At the r²SCAN level, Cu (space group Fm-3m) (at 300 K) shows a third-order force as a percentage of the second-order force for classical thermal displacements of 19, a four-phonon scattering as a percentage of all scattering of heat-carrying phonons of 17 and a coherences' conductivity κC as a percentage of total lattice thermal conductivity of 1. At the r2SCAN + spin-orbit coupling level, BaAgBiTe3 (space group #11) (remark: The undoped crystal's own electrons and holes change the coefficient by 10 μV/K or more up to 10¹⁸ per cm³ at 300 K, up to 10¹⁹ at 600 K and up to 10²⁰ at 900 K, and the second set's often at heavier doping and lower temperature too. Those values, of which some even have their sign reversed, hang on the gap, and on giving electrons and holes the same relaxation time. r2SCAN usually makes a gap too narrow. HSE06 gives these bands a gap of 0.54 eV) shows an undoped σ/τ along the least conducting axis at room temperature of 0.00021 ×10¹⁸ per Ω m s and an undoped σ/τ along the least conducting axis at 600 K of 0.0094 ×10¹⁸ per Ω m s. At the HSE level, the high-temperature tetragonal La2NiO4 (001) surface (O-terminated, with La beneath, from the bulk band edges) shows a surface ionisation energy of 4.5 eV. According to r2SCAN with HSE06 band edges, a strontium vacancy in Ba2SrTeO6 (space group #148) has an emission FWHM at room temperature for electron capture in charge state -1 of 0.73 eV. At the GGA-PBEsol level, Ba4SnSiS8 (space group Pm) shows a computed energy gap of 2.2 eV. According to r2SCAN's bands fitted to HSE06's (with spin-orbit coupling), ScGaS3 (space group #36) has a band gap used in the calculation (HSE06 with spin-orbit coupling) of 2.55 eV. According to r²SCAN, MoCr (space group #221) (remark: metallic, and in good metals electrons carry most of the heat) has a Pugh's ratio B/G of 1.90, a speed of longitudinal sound waves of 6.52 km/s, a transverse sound velocity of 3.63 km/s, a Debye-averaged speed of sound of 4.04 km/s, a Debye temperature of 503 K and a minimum lattice contribution to the thermal conductivity of 1.3 W/(m·K). According to r²SCAN, the (001) surface of orthorhombic CaTiO3 (space group Pnma) has a surface ionisation energy of 6.4 eV. According to r2SCAN+rVV10, Fr3Rb5H8 (space group R-3m) has a computed smallest direct gap of 2.33 eV, a computed band gap with SOC of 2.32 eV and a computed direct band gap with SOC of 2.32 eV. According to r²SCAN, Nb2Mn3Ir (space group #194) has a metric chroma (C*) of 3, a perceptual lightness L* of 81, a colour coordinate a* of -1, a colour coordinate b* of 3, a minimum plasma frequency over polarization directions of 1.20 eV and a ratio of the two largest principal plasma energies (smaller/larger) of 0.92. According to HSE06 + spin-orbit coupling, conduction-band electrons in YGaF6 (space group #225) has a thermopower S with 1e+18 carriers/cm³ at 900 K of -570 μV K⁻¹, a thermopower S with 1e+19 carriers/cm³ at 900 K of -373 μV K⁻¹ and a thermopower S with 1e+20 carriers/cm³ at 900 K of -185 μV K⁻¹. According to vdW-DF-C09, RbAuF6 (space group #148) ((0001) biaxial strain, ε = -0.5%) has a volume of 15 Å^3/atom.